Calculated properties

We ran DFT (r2SCAN) on the 197Au Mössbauer spectrum of MgAgAu2 (Fm-3m) and found that its quadrupole splitting (Au) is 0.00 mm/s.